formula, symmetry, theory, imaginary dielectric function ε2 (interband only) at 3 eV, imaginary dielectric function ε2 (interband only) at 5 eV
TmPtIn, "P-62m, #189", DFT-r2SCAN, 12, 8.4
HfRuPtAl, I-4m2, DFT-r2SCAN, 16, 12